First-principles data

TbTiGe in I4/mmm | r²SCAN | bulk elastic modulus: 91 GPa
Pb6Se5 in C2/m | r2SCAN+rVV10 | bulk elastic modulus: 42 GPa